Computed values

WC run on tetragonal KN3 finished: cell volume V (16 atoms) = 260.9 Å³
PBEsol run on AlGaP2Te6Se2 (space group P1) finished: volume of the unit cell = 354.5 Å³, number of atoms in the cell = 12
r2SCAN+rVV10 run on sphalerite-type CdTe finished: cell volume V (8 atoms) = 278.6 Å³
PBE run on Pt2Si (space group Pnma, no. 62) finished: volume of the conventional unit cell = 179.9 Å³, number of atoms in the cell = 12, volume per atom = 14.99 Å³
EAM (force field) run on MgNi2 (space group Pnma, no. 62) finished: cell volume V = 183.5 Å³, number of formula units Z = 4
r²SCAN run on RbBaZn2F8 (space group I-4, no. 82) finished: unit-cell volume = 415.0 Å³, number of formula units Z = 2
r²SCAN run on Sc8HfZr2 (space group C2/m, no. 12) finished: cell volume V (22 atoms) = 535.5 Å³, volume per atom = 24.34 Å³
PBEsol run on CoNi (space group Imma) finished: unit cell volume (16 atoms) = 165.7 Å³, volume per atom = 10.35 Å³
PBEsol run on V4Fe5Ge (space group P4/mmm) finished: cell volume = 114.2 Å³, number of atoms in the cell = 10
r2SCAN-L run on Al4PAsSb2 (space group P-4m2, no. 115) finished: cell volume V (8 atoms) = 201.6 Å³
PET-OMAD-S (machine-learned potential) run on Ti5Pt3Si8 (space group Pm, no. 6) finished: unit cell volume (16 atoms) = 229.7 Å³
PBE run on MnNiAgGa (space group P4mm, no. 99) finished: volume of the unit cell = 56.48 Å³, number of atoms in the cell = 4
r²SCAN run on TlMnTe2 (space group I-4m2, no. 119) finished: unit cell volume = 258.1 Å³, number of formula units Z = 2
r2SCAN+rVV10 run on Bi2Se (space group P-3m1, no. 164) finished: volume of the unit cell (9 atoms) = 286.2 Å³
r²SCAN run on Sr4Hg3Ga (space group Pmm2, no. 25) finished: cell volume V (Z = 1) = 261.8 Å³, volume per atom = 32.72 Å³
HSEsol run on HfMn2P2 (space group I4/mmm) finished: cell volume V (10 atoms) = 124.6 Å³
r2SCAN+rVV10 run on NdErSe3 (space group Cmcm, no. 63) finished: cell volume = 522.8 Å³, number of atoms in the cell = 20
PBEsol run on CoAg3C6N6 (space group P-31m) finished: unit cell volume = 284.6 Å³, number of atoms in the cell = 16, volume per atom = 17.79 Å³
LDA run on Sn2SeTe (space group R-3m) finished: conventional cell volume (hexagonal axes) = 671.9 Å³, number of formula units Z = 6
r²SCAN run on CrNi3Zn2 (space group P4/mmm, no. 123) finished: volume of the conventional unit cell = 67.75 Å³, number of formula units Z = 1
PBEsol run on zinc-blende GaAs (space group F-43m, no. 216) finished: unit cell volume (Z = 4) = 181.4 Å³, volume per atom = 22.68 Å³
PBEsol run on NaLaSeTe (space group R3m, no. 160) finished: unit cell volume (hexagonal axes, 12 atoms) = 366.9 Å³, volume per atom = 30.58 Å³
r²SCAN run on HoFeAl (space group Amm2) finished: conventional cell volume (24 atoms) = 434.4 Å³
SCAN run on zinc-blende NiN finished: unit cell volume (8 atoms) = 78.43 Å³
r²SCAN run on K2TiS3 (space group C2/c) finished: unit cell volume (Z = 4) = 637.7 Å³
r²SCAN run on Sc2Ir6B (space group Fm-3m, no. 225) finished: unit-cell volume = 514.1 Å³, number of atoms in the cell = 36
r²SCAN run on CaAgSn3 (space group Cmmm, no. 65) finished: volume of the conventional unit cell = 543.2 Å³, number of atoms in the cell = 20
AM05 run on tetragonal zircon BiVO4 finished: conventional cell volume (24 atoms) = 345.0 Å³, volume per atom = 14.37 Å³
r²SCAN run on Li2SrOs2O7 (space group I4/mmm, no. 139) finished: unit-cell volume (Z = 2) = 267.1 Å³
optB88-vdW run on Ti2TaNbN4 (space group Pmm2, no. 25) finished: unit cell volume = 81.67 Å³, number of formula units Z = 1
r2SCAN+rVV10 run on ZrNiCuAl (space group P63mc) finished: unit cell volume (Z = 2) = 118.0 Å³
MACE-MPA-0 (machine-learned potential) run on SrCaMgN6C6O6 (space group R3, no. 146) finished: cell volume (hexagonal axes) = 674.4 Å³, number of formula units Z = 3, volume per atom = 10.70 Å³